DFT results

Formula; Symmetry; Case; Functional; Surface ionization energy [eV]
ordered GeTe0.5Se0.5; R-3m; (10-14)-oriented surface; r2SCAN; 4.46
Ag2Nb4O11; R-3c; (10-14)-oriented surface, terminated by O over Ag, from the bulk band edges; r2SCAN; 6.58
antimony dioxide; Pnna; (011)-oriented surface, terminated by 0.5 O (out of 2 O) over a half layer of Sb, 1.5 O (out of 2 O) and Sb, from the bulk band edges; HSE06; 8.34
Rb2Mn3O4; C2/c; (20-1)-oriented surface, terminated by O over MnO, from the bulk band edges; HSE06; 3.35
SrTe3O8; P42/m; (100)-oriented surface, terminated by a half layer of O over O and 2 O, from the bulk band edges; HSE06; 8.14
Cs2NaInF6; Fm-3m; (100) surface; r2SCAN; 6.89